Simulation summary

In2HfO5 (space group P1) / DFT-r2SCAN / conventional cell volume 797.4 Å³ / number of atoms in the cell 64
tetragonal Ga2Te5 (space group I4/m, No. 87) / SCAN+rVV10 / conventional cell volume 438.0 Å³ / number of formula units Z 2
1T-GeI2 / RPBE (remark: it relaxed far from the starting structure) / conventional cell volume (Z = 1) 146.0 Å³
tetragonal TaRuBa2O6 (space group P4/mmm, No. 123) / DFT-PBEsol / conventional cell volume 131.2 Å³ / number of atoms in the cell 10 / volume per atom 13.12 Å³
tetragonal Sn2Ti2CeSb (space group P4mm, No. 99) / DFT-PBE / conventional cell volume (6 atoms) 154.3 Å³
trigonal LiNaSiB3 (space group P-3m1, No. 164) / r2SCAN+rVV10 / conventional cell volume 165.6 Å³ / number of formula units Z 2
Al5P2As2Bi (space group R3m) / DFT-HSE06 / conventional cell volume (hexagonal axes, Z = 3) 704.3 Å³
orthorhombic InBiBa2S5 (space group Cmc21, No. 36) / r2SCAN+rVV10 / conventional cell volume (Z = 4) 978.1 Å³
CoNi2Ga (space group P4/mmm) / AM05 / conventional cell volume (4 atoms) 43.85 Å³
orthorhombic Ga2AlSc2YN6 (space group Pmm2, No. 25) / PET-OMAD-S (machine-learned potential) / conventional cell volume 129.4 Å³ / number of formula units Z 1
CO2 phase I / DFT (LDA) / conventional cell volume (Z = 4) 145.0 Å³ / volume per atom 12.09 Å³
trigonal Mo3Hf2N4 (space group P-3m1, No. 164) / DFT-r2SCAN / conventional cell volume (Z = 1) 103.8 Å³
orthorhombic Sn2RuSc8 (space group Immm, No. 71) / DFT-r2SCAN / conventional cell volume 490.2 Å³ / number of formula units Z 2
cubic WMo3O8 (space group Pm-3m, No. 221) / HISS / conventional cell volume 116.9 Å³ / number of formula units Z 1 / volume per atom 9.741 Å³
MgCd2S3 (space group Cmc21) / r2SCAN+D3(BJ) / conventional cell volume (24 atoms) 577.5 Å³ / volume per atom 24.06 Å³
hexagonal Nb3Ti3Ge2Si (space group P-62m, No. 189) / DFT-r2SCAN / conventional cell volume 146.1 Å³ / number of atoms in the cell 9
tetragonal Ni9Pt2Co (space group P4/mmm, No. 123) / DFT-PBEsol / conventional cell volume (12 atoms) 134.9 Å³
monoclinic Au3NaS2 (space group C2/m, No. 12) / DFT-PBE / conventional cell volume (24 atoms) 597.2 Å³
monoclinic Mo2WSe6 (space group Cm, No. 8) / rev-vdW-DF2 / conventional cell volume (Z = 2) 369.6 Å³
rhombohedral Ni3Se2 / DFT-PBEsol / conventional cell volume (hexagonal axes, 15 atoms) 217.9 Å³
cubic perovskite MoSrO3 / DFT-PBEsol / conventional cell volume (5 atoms) 61.59 Å³
triclinic HgCd2SeTe2 (space group P1, No. 1) / DFT-HSE06 / conventional cell volume (Z = 1) 199.0 Å³
orthorhombic Rh4SrBaGe2As2 (space group Amm2, No. 38) / HISS / conventional cell volume 406.4 Å³ / number of formula units Z 2
monoclinic Cd2Mg2TeSe3 (space group Pm, No. 6) / DFT-HSE06 / conventional cell volume 467.9 Å³ / number of formula units Z 2